Hg₄AsI (P4/nbm, no. 125) by r2SCAN+rVV10 => D_calc 9.20 g/cm3, E_hull (compound itself excluded from the hull) 106 meV/atom, atomisation energy per atom 1.26 eV per atom, density of states at the Fermi energy 0.11 per eV per atom
NaSrAs (P6₃/mmc, no. 194) by r2SCAN => D_calc 3.83 g/cm3, E_hull (compound itself excluded from the hull) 80 meV/atom, atomisation energy per atom 2.90 eV per atom
NpSe₂ (Immm, no. 71) by r2SCAN+rVV10 => site magnetic moment (max.) 3.55 μ_B, absolute spin polarisation at the Fermi level 92 %
BaLaNi₂P₂ (P6₃/mmc, no. 194) by r2SCAN => calculated VBM–CBM gap 0.00 eV
Cs2PtC2 (P-3m1) by PBE => lowest zone-center optical phonon frequency (negative if imaginary) 26.11 1/cm
hcp Hf (P6₃/mmc, no. 194), P = 1.5 GPa by LDA => lowest zone-center optical phonon frequency (negative if imaginary) 74.32 1/cm
Cs₃MgICl₄ (I4/mcm, no. 140) by r2SCAN+rVV10 => formation energy from the elements -2.18 eV per atom
Mn₄RuPd₃ (I4/mmm, no. 139) by r2SCAN => site magnetic moment (max.) 3.99 μ_B, μ0M 0.00 T, absolute spin polarisation at the Fermi level 0.0 %, E(lowest non-FM order) − E(FM) -48 meV per magnetic atom
Ag₂SnBr₂F₄ (I4/mmm, no. 139) by r2SCAN+rVV10 => D_calc 5.58 g/cm3, E_hull (compound itself excluded from the hull) 68 meV/atom, atomisation energy per atom 3.42 eV per atom
MoPSe₂ (P3̄m1, no. 164) by r2SCAN+D4 => calculated VBM–CBM gap 0.77 eV
Hf₂NbN₃ (P3̄m1, no. 164), (101̄0) slab, 8.3 Å thick film by PBE => E_surf 2.41 J/m²
Zr4CSb2 (I4/mmm) by r2SCAN => cell volume per atom 21.1 Å^3/atom
Al₃B₄N₇ (Cm, no. 8), P = 2 GPa by r2SCAN+rVV10 => electron band mass 0.56 mₑ
MnP-type PdSi (Pnma), (010) surface, 6.9 Å film by PBEsol => work function Φ 4.71 eV
CdI2-type HfSe₂ by WC (remark: doubtful: it includes the strain energy of another functional's geometry) => formation energy from the elements -1.34 eV per atom
Rb₂AlF₅ (P4/mmm, no. 123) by r2SCAN => cell volume per atom 18.0 Å^3/atom